First-principles data

1. AuCu3-type Pd3Lu: r²SCAN unit cell volume (4 atoms) 66.78 Å³
2. LiScPd2 (P4/mmm): WC unit cell volume 60.76 Å³, number of formula units Z 1, volume per atom 15.19 Å³
3. nickel tin germanide Ni3SnGe (P-6m2, #187): r²SCAN unit cell volume 69.25 Å³, number of formula units Z 1
4. Mn-Os-Ir-Ga compound Mn4OsIr2Ga (I-4m2, #119): r²SCAN cell volume V 222.1 Å³, number of formula units Z 2
5. WSSe (P-3m1): PET-OMAD-S+D3(BJ) (machine-learned potential) cell volume 106.1 Å³, number of formula units Z 2
6. C15 Pt2Ho: PBEsol unit-cell volume 433.2 Å³, number of formula units Z 8
7. strontium palladium fluoride SrPdF5 (C2/c, #15): r²SCAN unit cell volume 474.0 Å³, number of formula units Z 4
8. vanadium gallium boride V2GaB (P63/mmc, #194): HSE06 volume of the unit cell (8 atoms) 97.31 Å³
9. CsCdScO3 (Cmcm): r²SCAN cell volume V (Z = 4) 394.8 Å³, volume per atom 16.45 Å³
10. Nb2Ta3C5 (R3m): PBEsol cell volume V (hexagonal axes) 393.1 Å³, number of atoms in the cell 30
11. palladium tin antimonide Pd2SnSb (Amm2, #38): PET-OMat-S (machine-learned potential) volume of the unit cell 158.1 Å³, number of formula units Z 2
12. radium promethium palladium oxide RaPm2PdO5 (P4/mbm, #127): r²SCAN unit cell volume 271.3 Å³, number of formula units Z 2
13. gadolinium gallium oxide Gd3Ga5O12 (Ia-3d, #230): r²SCAN+rVV10 unit cell volume 1878 Å³, number of formula units Z 8
14. AlPOSe3 (P1, #1): r²SCAN+D3(BJ) conventional cell volume 140.7 Å³, number of atoms in the cell 6
15. manganese ruthenium phosphide MnRuP (P-62m, #189): r²SCAN unit cell volume (Z = 3) 120.2 Å³
16. Zr-Os-Pt compound Zr2OsPt (Amm2, #38): r²SCAN volume of the unit cell (Z = 2) 148.8 Å³, volume per atom 18.60 Å³
17. Ti-Nb-Co compound TiNbCo6 (P4/mmm, #123): PBE volume of the conventional unit cell (8 atoms) 94.90 Å³
18. Ge2ClF3 (P213, #198): r²SCAN+rVV10 cell volume (Z = 4) 414.2 Å³
19. Nd-Zn-Al compound Nd4Zn3Al (Im-3m, #229): r²SCAN unit cell volume 402.9 Å³, number of atoms in the cell 16
20. Pt2GeSi (Pmc21, #26): r²SCAN unit-cell volume 126.3 Å³, number of formula units Z 2
21. Mo-Cu-Ru-Ni compound MoCu2Ru2Ni3 (Pmm2, #25): AM05 volume of the conventional unit cell 96.43 Å³, number of formula units Z 1
22. Ir-Rh-Co-Ni compound IrRh2Co4Ni (I4/mmm, #139): MACE-MPA-0 (machine-learned potential) conventional cell volume 199.6 Å³, number of formula units Z 2
23. Ga3PAs2 (P63mc): PBEsol unit cell volume (Z = 2) 261.2 Å³
24. nickel molybdenum phosphide NiMoP2 (P63/mmc, #194): SevenNet-l3i5 (machine-learned potential) unit-cell volume 108.7 Å³, number of atoms in the cell 8